Simulation summary

We ran DFT (r2SCAN) on Mn2IrPt9 (P4/mmm) and found that its energy above the convex hull is 47 meV/atom, its crystal binding energy relative to isolated atoms is 5.70 eV/atom, its Fermi-level density of states is 0.94 per eV per atom, its bare Sommerfeld coefficient is 26.5 mJ/(mol K²), its ρ is 18.98 g/cm3 and its ΔEf with SOC is -0.292 eV/atom.